Simulation summary

PBEsol predicts that ordered Ga<sub>0.75</sub>Al<sub>0.25</sub>As (space group Amm2) has a m<sub>e</sub>* of 0.04 mₑ.
r2SCAN+U gives NaScVF6 (space group P42nm) a m<sub>e</sub>* of 9.90 mₑ.
r2SCAN+rVV10 predicts that BaCeAg<sub>2</sub>Cl<sub>8</sub> (space group P-1) has a m<sub>e</sub>* of 24.00 mₑ.
r²SCAN gives SnSi<sub>2</sub>O<sub>6</sub> (space group C2/c) a m<sub>e</sub>* of 0.51 mₑ.
r²SCAN gives AlVO<sub>4</sub> (space group Cmcm) (remark: doubtful) a m<sub>e</sub>* of 2.40 mₑ.
r2SCAN+D3(BJ) predicts that BaSnSeO<sub>6</sub> (space group P312) has a m<sub>e</sub>* of 0.52 mₑ.
r2SCAN+U gives Fe2(HPO3)F2 (space group Pnma) a m<sub>e</sub>* of 43.00 mₑ.
r2SCAN+rVV10 predicts that C7NH3Se (space group P1) (remark: doubtful) has a m<sub>e</sub>* of 0.45 mₑ.
r2SCAN+D3(BJ) predicts that Sb<sub>6</sub>S<sub>4</sub>Te<sub>5</sub> (space group Cm) (remark: doubtful: the result may have an error that comes from the set-up or the analysis) has a m<sub>e</sub>* of 0.20 mₑ.
r2SCAN+U+rVV10 gives Tl<sub>2</sub>AgCrCl<sub>6</sub> (space group C2/m) a m<sub>e</sub>* of 1.10 mₑ.
r²SCAN predicts that CuMgP<sub>2</sub>O<sub>7</sub> (space group C2) has a m<sub>e</sub>* of 20.00 mₑ.
r²SCAN gives Ba2NdRuO6 (space group Fm-3m) a m<sub>e</sub>* of 0.82 mₑ.
r²SCAN predicts that Li<sub>4</sub>ZrS<sub>4</sub> (space group C2/m) has a m<sub>e</sub>* of 0.75 mₑ.
PBEsol predicts that HgZn<sub>5</sub>S<sub>4</sub>Te<sub>2</sub> (space group R3) has a m<sub>e</sub>* of 0.11 mₑ.
r2SCAN+rVV10 gives Nb<sub>4</sub>H<sub>3</sub>S<sub>8</sub> (space group P-6m2) a m<sub>e</sub>* of 3.30 mₑ.
TASK predicts that SbGaO<sub>3</sub> (space group P4mm) has a m<sub>e</sub>* of 0.38 mₑ.